DFT results

r²SCAN gives La4Ag2GaAl in R-3m a magnetic moment of 0.54 μB/formula unit. r²SCAN predicts that ThTc2O6 in P-31m has a total spin moment of 0.00 μB/formula unit. LDA (VWN) gives VSnS4 in C2/m (remark: another spin order may be lower) a total spin moment of 0.52 μB per formula unit. r2SCAN+rVV10 predicts that CsNbSe2S in Cmc21 has a net magnetic moment of 0.00 μB per formula unit. r2SCAN+rVV10 gives CsPd2Se3 in R-3m a total magnetic moment of 0.00 μB/formula unit. r2SCAN+rVV10 predicts that NbS2Br2 in P-1 has a magnetic moment of 0.00 μB per formula unit. r2SCAN+rVV10 gives LaPuBr5 in P2_1/m a total magnetic moment per formula unit of 6.00 Bohr magnetons. r2SCAN+U predicts that Ca2CoTeO6 in P2_1/c has a net magnetic moment of 0.00 μB per formula unit. r²SCAN predicts that Rb2Ni3S4 in Fmmm has a total spin moment of 0.00 μB per formula unit. GGA-PBE gives Re3P in Cmcm a total spin moment of 0.00 μB/formula unit. r²SCAN predicts that cadmium carbodiimide in R-3m has a total spin moment per formula unit of 0.00 μB. r²SCAN predicts that Ba2Pd2Zn in C2/c has a total magnetic moment of 0.00 μB per formula unit. r2SCAN+rVV10 predicts that copper silicofluoride in P-31c (remark: another spin order may be lower) has a total magnetic moment of 1.00 μB per formula unit. r²SCAN predicts that VI2 in Pnma has a magnetic moment of 3.0 μB per formula unit. MS-PBEl predicts that MnCu4Hg5 in P4/mmm (remark: another spin order may be lower) has a total magnetic moment of 4.06 μB per formula unit. r²SCAN predicts that Co6AgNi in P-6m2 (remark: another spin order may be lower) has a magnetic moment of 11.69 μB per formula unit. r²SCAN gives WBeB in P-6m2 a total spin moment per formula unit of 0.00 μB. GGA-PBE gives ZnMn2Se4 in Fd-3m a magnetic moment of 7.88 μB per formula unit. WC predicts that CoAg6Al in P4/mmm has a total magnetic moment of 0.00 μB/formula unit. r²SCAN gives LiMgFeCr2VO8 in C2/m (remark: the magnetic order is undecided) a magnetic moment per formula unit of 0.00 μB. r²SCAN predicts that Be2Ge5N8 in Pmn21 has a net moment of 0.00 μB/formula unit. r2SCAN+rVV10 predicts that CuAuSiSe3 in Cc has a total spin moment of 0.00 μB per formula unit. GGA-PBE gives TiCo2Al in P4/mmm (remark: another spin order may be lower) a magnetic moment per formula unit of 1.05 μB. r²SCAN predicts that Ba3CuO5 in I4/mcm has a total magnetic moment per formula unit of 3.00 Bohr magnetons. r²SCAN predicts that SrCo2AsN in Cmcm has a total spin moment of 0.00 μB/formula unit. r²SCAN predicts that Dy3Cu2Ga3 in Cmcm (remark: 4f moments left out) has a net magnetic moment of 0.00 μB per formula unit. r²SCAN gives Cr2Rh3 in I4/mmm (remark: other calculations of this phase find no net moment) a total spin moment of 5.35 μB/formula unit. r2SCAN+U gives SrIn2UBr8 in P-1 a magnetic moment of 2.00 μB per formula unit. r²SCAN gives TlCu4S3 in P4/mmm a net magnetic moment of 0.00 μB/formula unit. PBE+U gives RbNa2MnF5 in P4/mbm (remark: another spin order may be lower) a total spin moment of 5.00 μB per formula unit. r²SCAN gives CsSr3Mg7Al9N16 in P1 a magnetic moment of 0.00 μB per formula unit. r²SCAN predicts that calcium dicarbide in Cmcm has a total magnetic moment of 0.00 μB per formula unit.